Calculated properties

compound & symmetry & method & result \\
\hline
Mn3Sb & No. 63 & r2SCAN meta-GGA & conventional cell volume (Z = 4) 288.8 Å³ \\
WMoS2Se2 & P-6m2 & rev-vdW-DF2 & unit cell volume 115.1 Å³; number of formula units Z 1; volume per atom 19.19 Å³ \\